Calculated properties

AuSn5As4 in I4/mmm; r2SCAN+rVV10; unit cell volume (20 atoms) 465.6 Å³; volume per atom 23.28 Å³